First-principles data

S in No. 154, conduction-band electrons
functional: HSE06 + SOC
Seebeck coefficient at 900 K (doping 1e+18 per cm³): -714 μV/K
Seebeck coefficient at 900 K (doping 1e+19 per cm³): -516 μV/K
Seebeck coefficient at 900 K (doping 1e+20 per cm³): -319 μV/K
Seebeck coefficient at 900 K (doping 1e+21 per cm³): -132 μV/K